Calculated properties

Q: What does r²SCAN shifted to the HSE06 gap give for PbScO(AsO4) [#15]?
A: The refractive index at long wavelengths is 1.99, the electronic permittivity is 3.96, the refractive index at 589 nm is 2.04, the birefringence at long wavelengths is 0.067, the birefringence at 589 nm is 0.072 and the Abbe number is 31.

Q: What does r²SCAN shifted to the HSE06 gap give for Na3Li2NpO6 [C2/m]?
A: The refractive index at long wavelengths is 1.93, the electronic permittivity is 3.72, the refractive index at 589 nm is 1.99, the birefringence at long wavelengths is 0.046, the birefringence at 589 nm is 0.056 and the Abbe number is 19.

Task: estimate the r²SCAN+rVV10 shifted to the HSE06 gap result for Cs2CoS2 [#72].
Answer: refractive index at long wavelengths 1.96, electronic permittivity 3.86, refractive index at 589 nm 2.03, birefringence at long wavelengths 0.145, birefringence at 589 nm 0.182 and Abbe number 19

Task: estimate the r²SCAN+rVV10 shifted to the HSE06 gap result for Fr2RbAsCl6 [Fm-3m].
Answer: refractive index at long wavelengths 1.83, electronic permittivity 3.36, refractive index at 589 nm 1.89, Abbe number 21, onset of direct absorption at 1 per μm 4.29 eV and calculated onset above band gap 0.00 eV

Task: estimate the r²SCAN+U shifted to the HSE06 gap result for nickel stannate (NiSnO3) [#148].
Answer: refractive index at long wavelengths 2.01, electronic permittivity 4.05, refractive index at 589 nm 2.06, birefringence at long wavelengths 0.025, birefringence at 589 nm 0.023 and Abbe number 30

Task: estimate the r²SCAN+rVV10 shifted to the HSE06 gap result for CsCuZrBr6 [#5].
Answer: refractive index at long wavelengths 1.91, electronic permittivity 3.65, refractive index at 589 nm 2.01, birefringence at long wavelengths 0.090, birefringence at 589 nm 0.156 and Abbe number 10

Q: What does r²SCAN shifted to the HSE06 gap give for TlMgF5 [#15]?
A: The refractive index at long wavelengths is 1.51, the electronic permittivity is 2.29, the refractive index at 589 nm is 1.53, the birefringence at long wavelengths is 0.041, the birefringence at 589 nm is 0.044 and the Abbe number is 49.

Q: What does r²SCAN shifted to the HSE06 gap give for Ag2SeF6 [#136]?
A: The refractive index at long wavelengths is 1.77, the electronic permittivity is 3.14, the refractive index at 589 nm is 1.82, the birefringence at long wavelengths is 0.012, the birefringence at 589 nm is 0.009 and the Abbe number is 21.

Task: estimate the r²SCAN+rVV10 shifted to the HSE06 gap result for Tl2CdGeTe4 [#121].
Answer: refractive index at long wavelengths 3.44, electronic permittivity 11.8, refractive index at 589 nm 4.06, birefringence at long wavelengths 0.102, birefringence at 589 nm 0.847 and onset of direct absorption at 1 per μm 1.27 eV

Q: What does r²SCAN shifted to the HSE06 gap give for CuSiAsS [R3m]?
A: The refractive index at long wavelengths is 3.05, the electronic permittivity is 9.29, the refractive index at 589 nm is 3.68, the birefringence at long wavelengths is 0.107, the birefringence at 589 nm is 0.161 and the onset of direct absorption at 1 per μm is 1.49 eV.

Q: What does r²SCAN+rVV10 shifted to the HSE06 gap give for Sb3NS3 [#176]?
A: The refractive index at long wavelengths is 3.98, the electronic permittivity is 15.9, the birefringence at long wavelengths is 2.539, the birefringence at 589 nm is 0.809, the onset of direct absorption at 1 per μm is 1.32 eV and the calculated onset above band gap is 0.04 eV.

Q: What does r²SCAN+U shifted to the HSE06 gap give for Bi2FeGaO6 [P1]?
A: The refractive index at long wavelengths is 2.27, the electronic permittivity is 5.14, the refractive index at 589 nm is 2.36, the birefringence at long wavelengths is 0.108, the birefringence at 589 nm is 0.124 and the Abbe number is 18.

Task: estimate the r²SCAN+rVV10 shifted to the HSE06 gap result for K6RaBr8 [#225].
Answer: refractive index at long wavelengths 1.62, electronic permittivity 2.62, refractive index at 589 nm 1.64, Abbe number 37, onset of direct absorption at 1 per μm 5.65 eV and calculated onset above band gap 0.02 eV

Task: estimate the r²SCAN+rVV10 shifted to the HSE06 gap result for NdPaSe4 [C2/m].
Answer: refractive index at long wavelengths 2.60, electronic permittivity 6.76, refractive index at 589 nm 2.98, birefringence at long wavelengths 0.379, birefringence at 589 nm 0.621 and onset of direct absorption at 1 per μm 2.17 eV

Task: estimate the r²SCAN+U+rVV10 shifted to the HSE06 gap result for CsCrVI6 [#149].
Answer: refractive index at long wavelengths 2.08, electronic permittivity 4.31, refractive index at 589 nm 1.96, birefringence at long wavelengths 0.113, birefringence at 589 nm 0.184 and onset of direct absorption at 1 per μm 1.66 eV

Q: What does r²SCAN shifted to the HSE06 gap give for Li3Eu2NbN4 [#15]?
A: The refractive index at long wavelengths is 2.62, the electronic permittivity is 6.88, the refractive index at 589 nm is 3.24, the birefringence at long wavelengths is 0.085, the birefringence at 589 nm is 0.282 and the onset of direct absorption at 1 per μm is 1.80 eV.